{"formula": "Cd3Hg3Se2Te4", "sg": "No. 8", "xc": "hybrid DFT (HSE06)", "cell volume V [Å³]": 797.3, "number of atoms in the cell": 24}
{"formula": "Ca2Sb2O7", "sg": "C2/m", "xc": "r²SCAN+D3(BJ)", "unit cell volume (22 atoms) [Å³]": 351.1}
{"formula": "AgSn3", "sg": "No. 187", "xc": "MACE-MPA-0 (machine-learned potential)", "unit-cell volume (4 atoms) [Å³]": 101.1}
{"formula": "Ge3Sb2O9", "sg": "No. 176", "xc": "DFT (r2SCAN)", "cell volume V [Å³]": 425.0, "number of atoms in the cell": 28}
{"formula": "(CH4)12(CSe2)", "sg": "No. 5", "xc": "r²SCAN+rVV10", "unit-cell volume [Å³]": 1244, "number of formula units Z": 2}
{"formula": "SrZnH4", "sg": "No. 123", "xc": "AM05", "cell volume V (6 atoms) [Å³]": 68.75}
{"formula": "Fe4ZnB4", "sg": "No. 115", "xc": "DFT (r2SCAN)", "unit-cell volume (Z = 2) [Å³]": 157.7}
{"formula": "CaPd2In7", "sg": "No. 139", "xc": "DFT (r2SCAN)", "unit cell volume [Å³]": 463.4, "number of formula units Z": 2, "volume per atom [Å³]": 23.17}